r2SCAN+rVV10 gives the Ta2C(01-11) [P-3m1]/Si3N4(10-10) [P31c] interface (remark: this method failed a lab check: work of separation) a work of separation (WoS) of 3.11 J/m².
DFT-r2SCAN gives Mg6HfO8 (Fm-3m) a lowest optical-branch frequency at the BZ center (negative for an imaginary mode) of 154.2 cm⁻¹, a mean κ_lat (T = 300 K) of 8.852 W/(m·K) and a mean phonon thermal conductivity κ_ph at 300 K, excluding phonon-isotope scattering of 8.953 W/(m·K).
DFT-r2SCAN gives the (010) surface of zirconium iron silicide (ZrFe4Si2) (Pnnm, no. 58) (terminated by a half layer of Zr over Fe) a work function of 3.8 eV.
GW (G₀W₀@r2SCAN) predicts that BiAsTe3 (P21/m) (start: r²SCAN) has a calculated bandgap of 0.9 eV.
r2SCAN+DMFT at 600 K with a fixed double counting predicts that Dy5Co2Au (I4/mcm) (remark: with mostly assumed scattering) has a DMFT power factor in the paramagnetic state at 600 K of 0.0 μW/(cm K²) and an electronic contribution to the thermal conductivity of the paramagnetic phase at 600 K (DMFT) of 13.6 W/(m·K).
r2SCAN+U gives FeAs2O7 (C2) an on-site magnetic moment m_Fe of 3.64 Bohr magnetons.
r2SCAN+rVV10 predicts that TeSe (Pmmn, no. 59) has a mean Bader atomic volume of tellurium of 35.9 Å^3 and a mean Bader atomic volume of selenium of 31.7 Å^3.
r2SCAN+rVV10 predicts that LaRhBi2 intermetallic (I4/mmm, no. 139) has a 400–700 nm absorption cross section per volume of a sphere in water in the small-particle limit of 19 μm²/μm³ and a 700–1350 nm absorption cross section per volume of a sphere in water in the small-particle limit of 5.4 μm²/μm³.
HSE06+D3(BJ) predicts that Pb substituting for Sb in stibioclaudetite (SbAsO3) (P21/c) (1 in 8) has a substitutional energy of 1.7 eV.
r2SCAN with HSE06 band edges predicts that F on O's site in Ge(SeO3)2 (Pa-3) (in the growth that favours it most) has a formation energy at the VBM for charge state +1 of -1.71 eV, a formation energy at the VBM for charge state 0 of 1.00 eV and a formation energy at the VBM for charge state -1 of 5.10 eV.
DFT-r2SCAN gives hafnium tungsten oxide (HfW2O8) (C2/c, no. 15) a volume per atom of 13 Å^3/atom.
DFT-r2SCAN gives La2Pd5Ga3 intermetallic (Ibam, no. 72) a per-atom electron population of the occupied La(5d) states of 1.9, a centre of gravity of the occupied La 5d states with respect to the Fermi energy of -2.60 eV, a per-atom electron population of the occupied La(4f) states of 0.2, a centre of gravity of the occupied La 4f states with respect to the Fermi energy of -2.04 eV, a per-atom electron population of the occupied Pd(4d) states of 9.3 and a centre of gravity of the occupied Pd 4d states with respect to the Fermi energy of -3.26 eV.
DFT-r2SCAN gives Mg6PtIn intermetallic (R-3m, no. 166) an E_form of -0.3 eV/atom.
DFT-r2SCAN predicts that lanthanum zinc fluoride (LaZnF5) (C2/c, no. 15) has a calculated bandgap of 5.9 eV.
DFT-r2SCAN predicts that C16H24Br4CuN2 (C2, no. 5) (same cell size and shape as C16H24Cl4CuN2) (remark: doubtful) has a harmonic mean of the directional hole effective masses of 4.744 m₀.
DFT-r2SCAN predicts that Ca2MgSbAs (Cmc21, no. 36) has a powder d_eff of 7.59 pm/V, a d_max for E(2ω) ∥ E(ω) of 12.1 pm/V and a Miller's rule coefficient Δ of 0.019 pm/V.